VPt2Se4Te2 (P-3m1); PBE+D3(BJ) (remark: another spin order may be lower); net moment 1.45 μB/formula unit
Co2ZrSn (P4/mmm); r2SCAN; net moment 0.00 μB/formula unit
Fe3Pd3Co2 (Pmmm); BEEF-vdW (remark: another spin order may be lower); net moment 12.69 μB/formula unit
TiVO3 (R3c); r2SCAN+U; net moment 0.00 μB/formula unit
Sr6YSc(BO3)6 (R-3); r2SCAN; net moment 0.00 μB/formula unit
K3VO4 (I-43m); r2SCAN; net moment 0.00 μB/formula unit
AlCrO3 (R-3); r2SCAN+U; net moment 0.00 μB/formula unit
CaGa2Se4 (I-4); r2SCAN+rVV10; net moment 0.00 μB/formula unit
Cr5Al (P4/mmm); WC (remark: doubtful; another spin order may be lower); net moment 2.73 μB/formula unit
GeNbO (C2); r2SCAN (remark: the magnetic order is undecided); net moment 0.07 μB/formula unit
In2GeSe (I-42d); r2SCAN; net moment 0.00 μB/formula unit
Li2AuI3 (C222); r2SCAN+rVV10; net moment 0.00 μB/formula unit
AgSn2P3 (Cmc2_1); HSE06+D3; net moment 0.00 μB/formula unit
Y7MnBr12 (R-3); r2SCAN+rVV10; net moment 0.00 μB/formula unit
alpha-cesium molybdate (Pnma); r2SCAN+U+rVV10; net moment 0.00 μB/formula unit
Rb2AgHoF6 (I4/m); mBEEF (remark: another spin order may be lower); net moment 4.0 μB/formula unit
Mn4Fe8GeSi3 (R-3m); r2SCAN; net moment 0.00 μB/formula unit
Ir3OsSb3Te2S3 (R3); r2SCAN+rVV10; net moment 0.00 μB/formula unit
CrRh3 (Pm-3m); LDA (remark: other calculations of this phase find no net moment); net moment 1.12 μB/formula unit
RuP4 (C2/m); r2SCAN; net moment 0.00 μB/formula unit
NbFeB (P-62m); vdW-DF-cx (remark: doubtful); net moment 0.09 μB/formula unit
FePt5Zn4 (P4/mmm); BEEF-vdW (remark: another spin order may be lower); net moment 3.50 μB/formula unit
Ba7Ti2Nb4O21 (R-3m); r2SCAN; net moment 0.00 μB/formula unit
Pb2GeTeSe2 (P3m1); r2SCAN+rVV10; net moment 0.00 μB/formula unit
MoO3·2H2O (P21); r2SCAN+rVV10; net moment 0.00 μB/formula unit
BaPd3NiC (Pnma); PBE; net moment 0.00 μB/formula unit
NaLiCO3 (lithium sodium carbonate) (P-62m); r2SCAN; net moment 0.00 μB/formula unit
CoIn2Cu (P4/mmm); PBEsol (remark: not the ground state); net moment 0.65 μB/formula unit
Pd3Tl (Pmm2); r2SCAN; net moment 0.00 μB/formula unit
α-gallium oxide; r2SCAN+rVV10; net moment 0.00 μB/formula unit
Rb2MnFeF8 (P2_1/c); PBE+U (remark: another spin order may be lower); net moment 1.00 μB/formula unit
ZrTiClF5 (I4mm); HSE06 (remark: not the ground state); net moment 2.0 μB/formula unit